compound	space group	functional	remark	result
CuMg$_3$O$_4$	I4/mmm, No. 139	r²SCAN+U	-	maximum magnetic moment on an individual atom 0.63 μ_B; saturation magnetisation μ_0M_s 0.00 T; energy by which FM order is favored over the best competing order -122 meV per magnetic atom
CaRhRuO$_6$	P$\bar{3}$1c, No. 163	r²SCAN + spin-orbit coupling	-	magnetocrystalline anisotropy K -1.60 MJ/m³; MAE -0.57 meV per magnetic atom
barium niobium bismuth oxide (BaNbBiO6)	P312	MS-PBEl	-	conduction-band effective mass 0.53 mₑ
MgTi$_2$CrIr$_2$Al$_2$	P$\bar{4}$m2, No. 115	DFT (r2SCAN)	-	total m$_s$ (with SOC) 1.00 μB per formula unit
perovskite TlCrO$_3$	-	r²SCAN+U	-	bulk modulus B$_0$ 196 GPa
BaAg$_8$Zn$_4$	I4/mmm, No. 139	DFT (r2SCAN)	-	Drude plasma frequency 5.55 eV; Fermi velocity v$_F$ (rms) 7.49 ×10⁵ m/s; figure of merit ρ$_{0λ}$ 12.8 ×10⁻¹⁶ Ω m²; smallest intraband plasma frequency 5.32 eV; ħω_p (max) 5.66 eV; electrical resistivity times electron mean free path (ρ·λ) for transport along the best axis 12.6 ×10⁻¹⁶ Ω m²
Ti$_6$RuRh$_5$	Immm, No. 71	DFT (r2SCAN)	-	average Ti Bader charge 1.45 e; average Ru Bader charge -1.41 e; average Rh Bader charge -1.45 e
CaLaCo$_4$As$_4$	P4/mmm, No. 123	DFT (r2SCAN)	metallic, and in good metals electrons carry most of the heat	Pugh ratio (K/G) 1.79; longitudinal sound velocity 4.84 km/s; v$_t$ 2.74 km/s; average sound velocity 3.05 km/s; Θ$_D$ 354 K; minimum lattice thermal conductivity κ$_{min}$ 0.88 W/mK